Simulation summary

Calculations on GeSr₂Zn₃ [Cm, No. 8] with DFT (r2SCAN) yield a net magnetic moment of 0.00 μB/formula unit.

Calculations on CoCu₂ [I4/mmm, No. 139] with WC (remark: another spin order may be lower) yield a net magnetic moment of 1.57 μB/formula unit.

With r2SCAN+rVV10, we obtain for Cd₁₄GeTe₁₆ [Pmm2, No. 25] a net magnetic moment of 0.00 μB/formula unit.

Calculations on strontium tellurite (SrTeO₃) [P6₃mc, No. 186] with DFT-PBE yield a net magnetic moment of 0.00 μB/formula unit.

With DFT (r2SCAN), we obtain for O₇PVZr [R3̄, No. 148] a net magnetic moment of 0.00 μB/formula unit.

With DFT (r2SCAN), we obtain for BaCrN₂ [P4/nmm, No. 129] (remark: the magnetic order is undecided) a net magnetic moment of 2.0 μB/formula unit.

Calculations on BaCo₂F₈Ni [P1̄, No. 2] with r2SCAN+U yield a net magnetic moment of 0.00 μB/formula unit.

With DFT (r2SCAN), we obtain for apatite-type calcium arsenate fluoride a net magnetic moment of 0.00 μB/formula unit.

With DFT (r2SCAN), we obtain for stishovite-type beryllium fluoride a net magnetic moment of 0.00 μB/formula unit.

Calculations on cubic MoC [Fm-3m] with DFT (r2SCAN) yield a net magnetic moment of 0.00 μB/formula unit.

Calculations on CuH₂MnO₄ [Cm, No. 8] with r2SCAN+rVV10 (remark: the magnetic order is undecided) yield a net magnetic moment of 2.0 μB/formula unit.

With DFT (r2SCAN), we obtain for B₄CoNi₇ [Amm2, No. 38] (remark: another spin order may be lower) a net magnetic moment of 1.48 μB/formula unit.

With DFT (r2SCAN), we obtain for Ni₄Si₂Zr [P4₂/mnm, No. 136] a net magnetic moment of 0.00 μB/formula unit.

With DFT (r2SCAN), we obtain for F₄La₂Te [R3̄m, No. 166] a net magnetic moment of 0.00 μB/formula unit.

With DFT (r2SCAN), we obtain for F₅Rb₃ [P4/mmm, No. 123] a net magnetic moment of 0.00 μB/formula unit.

Calculations on α-sodium antimony disulfide with DFT (r2SCAN) yield a net magnetic moment of 0.00 μB/formula unit.